First-principles data

Calculations on Ti3Mo5 (space group Imm2, #44) with PET-OMAD-S (machine-learned potential) (remark: without LO-TO splitting) yield an ω_max(Γ) of 282 cm-1.

With DFT-r2SCAN, we obtain for BaNi3As2 (space group C2/m, #12) a barium electric field gradient (V_zz) of -8.77 ×10²¹ V/m², a η_Q(Ba) of 0.35, an absolute value of eQV_zz/h at the barium nucleus of 50.0 MHz and a highest NQR transition frequency for Ba of 25.5 MHz.

Calculations on an O vacancy defect (VO) in tetragonal strontium magnesium tungstate (site 8h at 0.22 0.29 0, in the growth that favours it most) with r2SCAN with HSE06 band edges (remark: further charges may be stable) yield a formation energy at the VBM for charge state +2 of -5.10 eV, a formation energy at the VBM for charge state +1 of -1.64 eV and a formation energy at the VBM for charge state 0 of 2.29 eV.

With DFT-HSE06, we obtain for Ac2HgPuO8 (space group P2/m) a computed electronic band gap of 1.8 eV.